At the r2SCAN meta-GGA level, the potassium manganese iridium arsenide KMn4IrAs2 (space group P4/mmm) shows a total spin moment of 0.00 μB per formula unit.
At the r2SCAN+rVV10 level, the tin nickel fluoride Sn2NiF6 (space group P-3) (remark: other calculations of this phase find no net moment) shows a total spin moment of 2.00 μB per formula unit.
At the DFT-LDA level, the tin vanadium selenide SnVSe4 (space group Pc) (remark: another spin order may be lower) shows a total spin moment of 1.01 μB per formula unit.
At the r2SCAN meta-GGA level, the magnesium hafnium nitride MgHf4N5 (space group I4/m) shows a total spin moment of 0.00 μB per formula unit.
According to r2SCAN meta-GGA, the potassium sodium sulfide KNaS (space group P4/nmm) has a total spin moment of 0.00 μB per formula unit.
At the DFT (PBE) level, MgZrGe (space group I4/mmm) shows a total spin moment of 0.00 μB per formula unit.
At the r2SCAN meta-GGA level, LuSc3O6 (space group Ia-3) shows a total spin moment of 0.00 μB per formula unit.
According to DFT (PBEsol), the Ce-Pt-Zn-Sn compound Ce2Pt4ZnSn3 (space group P-4m2) (remark: another spin order may be lower) has a total spin moment of 1.64 μB per formula unit.
At the PBE+U level, the barium cobalt tungsten oxide Ba2CoWO6 (space group Fm-3m) (remark: in its own antiferromagnetic order) shows a total spin moment of 0.00 μB per formula unit.
According to AM05, the Co-Ni-Al compound CoNi2Al (space group P4/mmm) has a total spin moment of 1.62 μB per formula unit.
At the DFT (PBE) level, chalcopyrite AgGaS2 shows a total spin moment of 0.00 μB per formula unit.
According to r2SCAN meta-GGA, Zr3Si (space group P42/n) has a total spin moment of 0.00 μB per formula unit.
According to r2SCAN meta-GGA, the niobium vanadium sulfide Nb3VS6 (space group P6322) (remark: the magnetic order is undecided) has a total spin moment of 0.00 μB per formula unit.
According to vdW-DF2, the Co-Pd-Ni compound Co4Pd3Ni3 (space group P3m1) (remark: another spin order may be lower) has a total spin moment of 9.75 μB per formula unit.
At the r2SCAN meta-GGA level, BaCaCuMnO5 (space group P4/nmm) (remark: the magnetic order is undecided) shows a total spin moment of 0.00 μB per formula unit.
According to r2SCAN+U+rVV10, RbKCoBr4 (space group P21/m) has a total spin moment of 0.00 μB per formula unit.